DFT-r2SCAN gives orthorhombic SrNi2P4 (Fddd) a mean atomic volume of 16.7 Å³ per atom.

DFT-PBEsol gives rhombohedral Ag2TiCl6 (R-3) (on the lattice of Ag2ZrCl6) a lowest optical-branch frequency at the BZ center (negative for an imaginary mode) of 34.54 cm⁻¹, an average ε_∞ of 5.567 and a polarization-averaged long-wavelength refractive index of 2.360.

DFT-HSE06 predicts that a random alloy of Ba0.35Sr0.65MoO4 (I41/a) has a theoretical band gap including spin-orbit coupling of 5.35 eV and a theoretical band-gap bowing of 0.09 eV.

DFT-r2SCAN predicts that cubic Nb6AuIn (Pm-3) has an ε_2 at 0.5 eV excluding the intraband (Drude) term of 96, an ε_2 at 0.75 eV excluding the intraband (Drude) term of 65, an ε_2 at 1 eV excluding the intraband (Drude) term of 56, an ε_2 at 1.25 eV excluding the intraband (Drude) term of 46, an ε_2 at 1.5 eV excluding the intraband (Drude) term of 38 and an ε_2 at 2 eV excluding the intraband (Drude) term of 32.

DFT-r2SCAN predicts that the (001) surface of Rb2CrO4 (Pnma) (ending in Rb over 2 O) has a Δz of surface Rb (positive away from the slab center) of -0.13 Å.

HSE06 + spin-orbit coupling gives holes in Sr2Sc2O5 (P4/mmm) a peak thermoelectric power factor per relaxation time at 300 K of 7.5 ×10¹⁰ W/(m K² s), a peak thermoelectric power factor per relaxation time at 600 K of 17 ×10¹⁰ W/(m K² s) and a peak thermoelectric power factor per relaxation time at 900 K of 34 ×10¹⁰ W/(m K² s).

DFT-r2SCAN gives cubic Ti7TaC8 (Fm-3m) a mean vibrational wavenumber of the Ti sublattice of 301 cm⁻¹, a mean vibrational wavenumber of the Ta sublattice of 167 cm⁻¹ and a mean vibrational wavenumber of the C sublattice of 596 cm⁻¹.

DFT-r2SCAN predicts that hexagonal CaYPd4Sn2 (P-6m2) has an unscreened Drude plasma energy of 5.60 eV, a lowest unscreened intraband plasma energy over electric-field directions of 4.20 eV, a lowest bulk plasmon energy of 12.42 eV, a plasmonic figure of merit −ε′/ε″ at 633 nm of 0.58, a solar absorptance of an opaque sample of 39 % and a VLT (10 nm film) of 54 %.

r²SCAN with HSE06 band edges gives O vacancy in LaCO (C2/m) (in the growth that favours it most) (remark: further charges may be stable) a formation energy (charge +2, Fermi level at VBM) of -5.89 eV and a formation energy (charge +1, Fermi level at VBM) of -2.90 eV.

r²SCAN+rVV10 predicts that hexagonal NiSb(10-10) grown on orthorhombic Sb2S3(101) (remark: this method failed a lab check: work of separation) has an ideal work of separation of 0.49 J/m2.

r²SCAN with HSE06 band edges gives a chlorine-on-oxygen substitution in rhombohedral K2Ge(IO3)6 (R-3) (site 18f at 0.05 0.57 0.36) (remark: further charges may be stable) an emission linewidth at 300 K for hole capture by the -1 charge state of 0.60 eV.

DFT-r2SCAN gives monoclinic Ag2ZnSiS2Se2 (C2) a m_h* (harmonic average over directions) of 1.028 m_0 and a Γ-point frequency of the computational cell's topmost phonon branch of 491.7 cm⁻¹.